Calculated properties

crystal & symmetry & system & functional & cleavage energy E$_{cl}$ [J m-2] \\
\hline
CaAsTe$_{3}$ & R$\bar{3}$, no. 148 & freestanding sheet, 2 layers & PBE+D3(BJ) & 0.31 \\
1T-GeI$_{2}$ & - & freestanding sheet, 1 layer & rev-vdW-DF2 & 0.21 \\
Sb$_{2}$Se$_{3}$ & Pnma, no. 62 & freestanding sheet, 1 layer & MACE-MPA-0+D3(BJ) (machine-learned potential) & 0.52 \\
Sb$_{2}$S$_{3}$ & C2/m, no. 12 & freestanding sheet, 2 layers & PBE+D3(BJ) & 0.32 \\
WMoSSe3 & Pmn21 & sheet, 4 layers & r2SCAN+D3(BJ) & 0.49 \\
3R-GaSe & - & freestanding sheet, 3 layers & r2SCAN+D3(BJ) & 0.27 \\
hexagonal graphite (C) & - & freestanding sheet, 4 layers & rev-vdW-DF2 & 0.39 \\
orthorhombic GeS & - & freestanding sheet, 4 layers & rev-vdW-DF2 & 0.52 \\
TiSSe & P3m1, no. 156 & freestanding sheet, 2 layers & PBE+D3(BJ) & 0.56 \\
BiScSe$_{2}$Te & R3m, no. 160 & freestanding sheet, 1 layer & MACE-MPA-0+D3(BJ) (machine-learned potential) & 0.49 \\
PbSn$_{3}$O$_{4}$ & Pmm2, no. 25 & freestanding sheet, 1 layer & PBE+D3(BJ) & 0.53 \\
ordered GaTe$_{0.5}$Se$_{0.5}$ & P3m1, no. 156 & freestanding sheet, 4 layers & PET-OMat-S+D3(BJ) (machine-learned potential) & 0.32 \\